Simulation summary

Q: What does r2SCAN+rVV10 give for CsLiLaCl₅ (C2/c)?
A: The hole effective mass at 4° from the normal to the bc plane is 5.5 mₑ and the mh* along b is 19 mₑ.

Q: What does r2SCAN+rVV10 give for KPI₄ (C2)?
A: The hole eff. mass (24° from [101]) is 0.37 mₑ, the mh* along b is 8.3 mₑ and the [101̄] hole mass is 13 mₑ.